| Formula | Space group | Theory | Result | measured |
|---|---|---|---|---|
| monoclinic La2NiGe2 | No. 12 | r2SCAN | energy above the ground-state hull 23 meV atom⁻¹; atomisation energy per atom 4.88 eV per atom; N(E_F) 0.37 per eV per atom; Sommerfeld parameter γ from the bare DOS at E_F 4.35 mJ/(mol K²); volumetric mass density 6.83 g/cm³ | - |
| FeNi4Ir | Cmmm | r2SCAN | energy above the ground-state hull 27 meV atom⁻¹; atomisation energy per atom 5.13 eV per atom; N(E_F) 0.57 per eV per atom; Sommerfeld parameter γ from the bare DOS at E_F 8.04 mJ/(mol K²); volumetric mass density 11.61 g/cm³; SOC-corrected formation energy -0.067 eV per atom | - |
| BaSrPd2In4 | Amm2 | r2SCAN | energy above the ground-state hull 8 meV atom⁻¹; atomisation energy per atom 3.39 eV per atom; N(E_F) 0.39 per eV per atom; Sommerfeld parameter γ from the bare DOS at E_F 7.28 mJ/(mol K²); volumetric mass density 7.16 g/cm³ | - |
| tetragonal MgHfZrPd | No. 99 | r2SCAN | energy above the ground-state hull 0.0 meV atom⁻¹; atomisation energy per atom 4.87 eV per atom; N(E_F) 0.52 per eV per atom; Sommerfeld parameter γ from the bare DOS at E_F 4.88 mJ/(mol K²); volumetric mass density 8.34 g/cm³; SOC-corrected formation energy -0.407 eV per atom | - |
| monoclinic RhPt4B3 | No. 9 | r2SCAN | energy above the ground-state hull 66 meV atom⁻¹; atomisation energy per atom 6.10 eV per atom; N(E_F) 0.30 per eV per atom; Sommerfeld parameter γ from the bare DOS at E_F 5.60 mJ/(mol K²); volumetric mass density 15.26 g/cm³; SOC-corrected formation energy -0.227 eV per atom | - |
| orthorhombic YRh2Pt3 | No. 65 | r2SCAN | energy above the ground-state hull 75 meV atom⁻¹; atomisation energy per atom 5.97 eV per atom; N(E_F) 0.67 per eV per atom; Sommerfeld parameter γ from the bare DOS at E_F 9.42 mJ/(mol K²); volumetric mass density 13.98 g/cm³; SOC-corrected formation energy -0.616 eV per atom | - |
| monoclinic Ni4CuAl2 | No. 11 | r2SCAN | energy above the ground-state hull 72 meV atom⁻¹; atomisation energy per atom 4.61 eV per atom; N(E_F) 0.54 per eV per atom; Sommerfeld parameter γ from the bare DOS at E_F 8.96 mJ/(mol K²); volumetric mass density 7.40 g/cm³ | - |
| Sr2PtGa3 | P63/mmc | r2SCAN | energy above the ground-state hull 84 meV atom⁻¹; atomisation energy per atom 3.64 eV per atom; N(E_F) 0.31 per eV per atom; Sommerfeld parameter γ from the bare DOS at E_F 4.38 mJ/(mol K²); volumetric mass density 7.45 g/cm³; SOC-corrected formation energy -0.671 eV per atom | - |
| tetragonal MgV4Ru5 | No. 123 | r2SCAN | energy above the ground-state hull 7 meV atom⁻¹; atomisation energy per atom 5.53 eV per atom; N(E_F) 0.74 per eV per atom; Sommerfeld parameter γ from the bare DOS at E_F 17.5 mJ/(mol K²); volumetric mass density 8.89 g/cm³ | - |
| Sr4YTi5O15 | C2/m | r2SCAN+U | energy above the ground-state hull 39 meV atom⁻¹; N(E_F) 0.15 per eV per atom; Sommerfeld parameter γ from the bare DOS at E_F 9.0 mJ/(mol K²); volumetric mass density 5.14 g/cm³ | - |
| monoclinic La5AuS4 | No. 12 | r2SCAN+rVV10 | energy above the ground-state hull 47 meV atom⁻¹; atomisation energy per atom 5.83 eV per atom; N(E_F) 0.71 per eV per atom; Sommerfeld parameter γ from the bare DOS at E_F 16.7 mJ/(mol K²); volumetric mass density 6.46 g/cm³; SOC-corrected formation energy -2.108 eV per atom | - |
| V32N3 | P2/m | r2SCAN | energy above the ground-state hull 6 meV atom⁻¹; atomisation energy per atom 4.97 eV per atom; N(E_F) 1.09 per eV per atom; Sommerfeld parameter γ from the bare DOS at E_F 89.9 mJ/(mol K²); volumetric mass density 6.30 g/cm³ | V16N1.5 (alloy, tetragonal, P42/mnm): density 6 g/cm³ (X-ray density, X-ray diffraction) |
| Y3Pd2 | R-3 | r2SCAN | energy above the ground-state hull 13 meV atom⁻¹; atomisation energy per atom 4.84 eV per atom; N(E_F) 1.03 per eV per atom; Sommerfeld parameter γ from the bare DOS at E_F 12.20 mJ/(mol K²); volumetric mass density 6.49 g/cm³ | - |
| orthorhombic ScFeB4 | No. 55 | r2SCAN | energy above the ground-state hull 0.0 meV atom⁻¹; atomisation energy per atom 6.21 eV per atom; N(E_F) 0.25 per eV per atom; Sommerfeld parameter γ from the bare DOS at E_F 3.48 mJ/(mol K²); volumetric mass density 4.66 g/cm³ | - |
| A15 W3Si | - | r2SCAN | energy above the ground-state hull 64 meV atom⁻¹; atomisation energy per atom 7.20 eV per atom; N(E_F) 0.38 per eV per atom; Sommerfeld parameter γ from the bare DOS at E_F 3.60 mJ/(mol K²); volumetric mass density 16.22 g/cm³; SOC-corrected formation energy -0.030 eV per atom | density 16.2 g/cm³ (X-ray) |
| orthorhombic RbMnZrS3 | No. 63 | r2SCAN | energy above the ground-state hull 16 meV atom⁻¹; atomisation energy per atom 4.65 eV per atom; N(E_F) 0.22 per eV per atom; Sommerfeld parameter γ from the bare DOS at E_F 3.06 mJ/(mol K²); volumetric mass density 3.82 g/cm³ | - |
| tetragonal Ba2IrBiN | No. 123 | r2SCAN+rVV10 | energy above the ground-state hull 60 meV atom⁻¹; atomisation energy per atom 4.69 eV per atom; N(E_F) 0.32 per eV per atom; Sommerfeld parameter γ from the bare DOS at E_F 3.75 mJ/(mol K²); volumetric mass density 8.24 g/cm³; SOC-corrected formation energy -0.813 eV per atom | - |
| CoBrF2 | C2/m | r2SCAN+U+rVV10 | energy above the ground-state hull 191 meV atom⁻¹; N(E_F) 0.19 per eV per atom; Sommerfeld parameter γ from the bare DOS at E_F 1.84 mJ/(mol K²); volumetric mass density 4.52 g/cm³ | - |
| orthorhombic HfCuAu2 | No. 59 | r2SCAN | energy above the ground-state hull 42 meV atom⁻¹; atomisation energy per atom 4.69 eV per atom; N(E_F) 0.40 per eV per atom; Sommerfeld parameter γ from the bare DOS at E_F 3.72 mJ/(mol K²); volumetric mass density 15.76 g/cm³; SOC-corrected formation energy -0.440 eV per atom | - |
| tetragonal Hf2TiCu | No. 123 | r2SCAN | energy above the ground-state hull 58 meV atom⁻¹; atomisation energy per atom 5.38 eV per atom; N(E_F) 0.75 per eV per atom; Sommerfeld parameter γ from the bare DOS at E_F 7.04 mJ/(mol K²); volumetric mass density 10.69 g/cm³; SOC-corrected formation energy -0.063 eV per atom | - |
| orthorhombic Sc6Co5 | No. 71 | r2SCAN | energy above the ground-state hull 60 meV atom⁻¹; atomisation energy per atom 4.55 eV per atom; N(E_F) 0.38 per eV per atom; Sommerfeld parameter γ from the bare DOS at E_F 9.8 mJ/(mol K²); volumetric mass density 5.13 g/cm³ | - |
| LaRhCuGa2 | I-4m2 | r2SCAN | energy above the ground-state hull 81 meV atom⁻¹; atomisation energy per atom 4.40 eV per atom; N(E_F) 0.95 per eV per atom; Sommerfeld parameter γ from the bare DOS at E_F 11.15 mJ/(mol K²); volumetric mass density 7.87 g/cm³ | - |
| monoclinic La4SiTe2Se | No. 10 | r2SCAN+rVV10 | energy above the ground-state hull 1 meV atom⁻¹; atomisation energy per atom 5.44 eV per atom; N(E_F) 0.44 per eV per atom; Sommerfeld parameter γ from the bare DOS at E_F 8.40 mJ/(mol K²); volumetric mass density 6.03 g/cm³; SOC-corrected formation energy -1.755 eV per atom | - |
| monoclinic Ni2Ir | No. 12 | r2SCAN | energy above the ground-state hull 63 meV atom⁻¹; atomisation energy per atom 5.43 eV per atom; N(E_F) 1.10 per eV per atom; Sommerfeld parameter γ from the bare DOS at E_F 7.80 mJ/(mol K²); volumetric mass density 14.29 g/cm³; SOC-corrected formation energy 0.040 eV per atom | - |